Computed values

orthorhombic AgMgO2 (Cmmm); SG4; unit-cell volume: 175.4 Å³; number of atoms in the cell: 16
rhombohedral B2NTi2 (R-3m); r2SCAN meta-GGA; cell volume V (hexagonal axes, Z = 3): 134.1 Å³
rhombohedral NbSSe (R3m); PBE+D3(BJ); unit cell volume (hexagonal axes, Z = 3): 177.1 Å³; volume per atom: 19.68 Å³
rhombohedral FGeN (R-3m); r2SCAN+rVV10; conventional cell volume (hexagonal axes): 231.5 Å³; number of formula units Z: 6
tetragonal NbO6Re (P-42_1m); r2SCAN+rVV10; unit cell volume (Z = 2): 192.8 Å³; volume per atom: 12.05 Å³
monoclinic Bi2O6Ru (C2/m); SevenNet-0 (machine-learned potential); cell volume (36 atoms): 501.2 Å³; volume per atom: 13.92 Å³
orthorhombic Be2Os3Si4 (Fddd); r2SCAN meta-GGA; unit-cell volume (Z = 8): 861.1 Å³
La6CuGa5 (Cmmm); r2SCAN meta-GGA; unit cell volume: 638.2 Å³; number of formula units Z: 2